Computed values

At the r2SCAN with HSE06 band edges level, InAlAs2(110) covered by WSi2 (remark: this method failed a lab check: a barrier's change between two contacts on one III–V crystal; this method failed a lab check: a barrier's change between two nitrides or other such compounds on Si or Ge) shows an electron barrier of 0.403 eV and a hole barrier of 0.957 eV.
At the r2SCAN+rVV10 with HSE06 band edges level, TiN(001)/AlF3(11−20) shows an electron barrier of 1.72 eV.